Computed values

At the DFT (r2SCAN) level, CoNi2Cu2 (R-3m) shows a volume of the conventional unit cell (hexagonal axes) of 163.5 Å³, a number of formula units Z of 3 and a volume per atom of 10.90 Å³.